[r2SCAN+rVV10] hexagonal TiWS2Se2 (space group P-6m2), -1.2% (0001) biaxial strain (remark: doubtful: the average over energy may be far from the value at the Fermi level itself, and can even change the other way): electronic DOS in a window of about ±0.2 eV centered on the Fermi energy = 0.376 states/eV per atom